Ba2AlGe2 [Ibam], (110)-oriented surface by r²SCAN → γ_surf 0.47 J m⁻²
BaZn2Si2 [I4/mmm], (100)-oriented surface, film thickness 4.4 Å by DFT-LDA (remark: doubtful: it includes the strain energy of another functional's geometry) → γ_surf 0.98 J m⁻²
Tm2Au2In [P4/mbm], (100)-oriented surface, top layer half a plane of In, then Au by r²SCAN → γ_surf 1.27 J m⁻²
Sr2PbO4 [Pbam], (111) surface, ending in 2 O over Sr by r²SCAN → γ_surf 0.81 J m⁻²